First-principles data

Zr2PbC MAX phase, (10-11)-oriented surface; r2SCAN meta-GGA; surface energy 1.63 J/m²